Computed values

compound & functional & remark & result \\
\hline
amorphous Ge30Te50S20 & r2SCAN+rVV10 & a learned potential made the glass & isochoric specific heat capacity from harmonic phonons at 500 K 0.266 J/g·K; isochoric specific heat capacity from harmonic phonons at 600 K 0.267 J/g·K \\
a-Ge$_{30}$Si$_{30}$Se$_{40}$ & r2SCAN+rVV10 & a learned potential made the glass & isochoric specific heat capacity from harmonic phonons at 500 K 0.388 J/g·K; isochoric specific heat capacity from harmonic phonons at 600 K 0.392 J/g·K \\
amorphous Hf77Si15Zr8 oxynitride with 22% N & r2SCAN+rVV10 & a learned potential made the glass & isochoric specific heat capacity from harmonic phonons at 100 K 0.122 J/g·K; isochoric specific heat capacity from harmonic phonons at 150 K 0.179 J/g·K; isochoric specific heat capacity from harmonic phonons at 200 K 0.225 J/g·K; isochoric specific heat capacity from harmonic phonons at 250 K 0.261 J/g·K; isochoric specific heat capacity from harmonic phonons at room temperature 0.288 J/g·K; isochoric specific heat capacity from harmonic phonons at 400 K 0.324 J/g·K \\
amorphous Co$_{79}$B$_{21}$ alloy & r²SCAN & a learned potential made the glass & isochoric specific heat capacity from harmonic phonons at 100 K 0.224 J/g·K; isochoric specific heat capacity from harmonic phonons at 150 K 0.319 J/g·K; isochoric specific heat capacity from harmonic phonons at 200 K 0.378 J/g·K; isochoric specific heat capacity from harmonic phonons at 250 K 0.414 J/g·K; isochoric specific heat capacity from harmonic phonons at room temperature 0.438 J/g·K; isochoric specific heat capacity from harmonic phonons at 400 K 0.467 J/g·K \\